Simulation summary

* IrCo₅ (space group C2/m): DFT-PBEsol volume of the unit cell 133.6 Å³, number of formula units Z 2
* Al₃AsP₂ (space group Cmc2₁): r²SCAN+D3(BJ)-ATM unit cell volume (Z = 4) 506.0 Å³, volume per atom 21.08 Å³
* W₃NbSe₄Te₄ (space group Pm): PBE+D3(BJ) cell volume V 268.1 Å³, number of atoms in the cell 12
* Zr₂PON (space group P4/nmm): r²SCAN+rVV10 unit cell volume (Z = 2) 147.5 Å³
* fcc Ca: DFT-r2SCAN unit cell volume (4 atoms) 173.3 Å³
* KBa4Sb3O12 (space group Im-3m): DFT-r2SCAN unit-cell volume 600.8 Å³, number of formula units Z 2
* Li₂O (space group Fm3̄m): DFT-r2SCAN unit-cell volume 95.62 Å³, number of atoms in the cell 12
* Zr₄C₂O (space group C2/m): DFT-r2SCAN cell volume V (14 atoms) 203.6 Å³, volume per atom 14.54 Å³
* ordered NiGeTe₀.₅Se₀.₅ (space group P2₁): DFT-r2SCAN unit cell volume (12 atoms) 209.6 Å³, volume per atom 17.47 Å³
* ordered AuCl₀.₅Br₀.₅ (space group R3̄m): DFT (LDA) unit-cell volume (hexagonal axes) 243.4 Å³, number of atoms in the cell 12, volume per atom 20.28 Å³
* SnGe4C (space group I-4m2): DFT-PBEsol unit cell volume (Z = 2) 245.1 Å³
* MoN (space group P6₃/mmc): DFT-PBEsol unit-cell volume (Z = 4) 78.30 Å³
* ScAu2In (space group Cmcm): DFT-r2SCAN unit-cell volume 320.2 Å³, number of atoms in the cell 16
* Rh₃Sc₂Ge (space group R3̄m): r²SCAN+SOC unit-cell volume (hexagonal axes, Z = 3) 291.1 Å³
* In₂AgNi₂Pd (space group Cmmm): HSE03 unit-cell volume 216.4 Å³, number of formula units Z 2
* Cu₂IBr (space group P4̄m2): DFT-PBE conventional cell volume 104.4 Å³, number of formula units Z 1, volume per atom 26.10 Å³
* CoRh₃ (space group Pm3̄m): optB86b-vdW cell volume V (Z = 1) 52.54 Å³
* ZrCo2Al (space group Fm-3m): EAM (force field) unit cell volume (16 atoms) 239.2 Å³, volume per atom 14.95 Å³
* V₂HfS₄ (space group Imma): DFT-PBEsol volume of the unit cell 461.0 Å³, number of formula units Z 4
* VNaI₃ (space group P6₃/mmc): DFT-PBEsol (remark: not the ground state) cell volume V 347.5 Å³, number of formula units Z 2, volume per atom 34.75 Å³
* Ge₂Si (space group P3̄m1): DFT-r2SCAN cell volume 130.8 Å³, number of atoms in the cell 6
* SnGe2Te2Se (space group P1): PET-OMat-S (machine-learned potential) unit cell volume 346.1 Å³, number of atoms in the cell 12, volume per atom 28.84 Å³
* TiZrC₂ (space group R3̄m): DFT-r2SCAN unit cell volume (hexagonal axes) 139.4 Å³, number of formula units Z 3, volume per atom 11.62 Å³
* TaSnS₂ (space group P6₃/mmc): DFT-r2SCAN volume of the conventional unit cell (8 atoms) 168.2 Å³, volume per atom 21.03 Å³
* SrCaGa2Al2 (space group P-3m1): DFT-r2SCAN unit cell volume 150.5 Å³, number of formula units Z 1, volume per atom 25.08 Å³
* LiBS₂ (space group I4̄2d): PET-OMAD-S (machine-learned potential) volume of the unit cell (Z = 4) 231.7 Å³
* MgCsH₃ (space group R3̄m): DFT-r2SCAN unit cell volume (hexagonal axes) 746.5 Å³, number of formula units Z 9, volume per atom 16.59 Å³
* Hf₂Li₆O₇ (space group C2/c): DFT-PBE cell volume 624.5 Å³, number of atoms in the cell 60
* CuCoRhTa (space group F4̄3m): DFT (LDA) unit cell volume 205.1 Å³, number of atoms in the cell 16
* Ti₁₀C₉ (space group C2/c): DFT-r2SCAN cell volume V 812.4 Å³, number of formula units Z 4
* TlAt (space group Fm3̄m): DFT-r2SCAN unit cell volume 367.4 Å³, number of formula units Z 4
* CdC₆O₄N₁₀H₈ (space group C2/c): r²SCAN+rVV10 unit-cell volume (116 atoms) 1180 Å³